{"formula": "CaAg2SiSe2S2", "sg": "C2", "xc": "DFT-r2SCAN", "cell volume [Å³]": 366.2, "number of atoms in the cell": 16}